Simulation summary

Ta2NbMo2 [C2/m] was studied in r2SCAN, where its 450 nm reflectance equals 56 %, its 550 nm reflectance equals 55 %, its 633 nm reflectance equals 57 % and its 650 nm reflectance equals 58 %.
Within r2SCAN, γ-P3N5 is found to have an energy offset between the first and second valence bands of 1.47 eV.
Within PBEsol, tetragonal Ta3V3N4 [P4mm] is found to have a heat of formation of -1.06 eV/atom.
Cr2Pd9Sn [P4/mmm] was studied in r2SCAN, where its density of states at the Fermi energy equals 0.92 per eV per atom.
orthorhombic Zr3Pt3ZnIn2 [Amm2] was studied in r2SCAN, where its imaginary part of the interband dielectric function at 3 eV equals 15 and its imaginary part of the interband dielectric function at 5 eV equals 12.
monoclinic Sr2SnF8 [C2/m] was studied in r2SCAN, where its energy above the ground-state hull equals 8 meV/atom, its cohesive energy per atom equals 4.84 eV/atom, its crystal density equals 4.27 g/cc and its formation energy with SOC equals -3.571 eV/atom.
Within r2SCAN, monoclinic Ca8IrIn2 [C2/m] is found to have a density of states at the Fermi energy of 0.86 per eV per atom.
orthorhombic SnGeS2 [Pmc2_1] was studied in r2SCAN, without spin-orbit coupling, over all directions, where its electron band mass equals 0.35 m₀.